orthorhombic calcium borohydride diammoniate (space group Pbcn); r2SCAN+rVV10; in-plane electron mass: 0.72 m_0; electron effective mass for density of states calculations: 0.77 m_0; NC (300 K): 1.7e+19 cm⁻³; energy offset of the second conduction band from the first: 0.28 eV; effective mass (holes): 2.6 m_0; in-plane hole mass: 4.5 m_0
MnAl2TiO6 (space group R3); PBEsol+DMFT (remark: not the ground state); largest persistent d-electron local moment in the paramagnet: 4.820 Bohr magnetons; largest instantaneous d-shell magnetic moment: 4.838 Bohr magnetons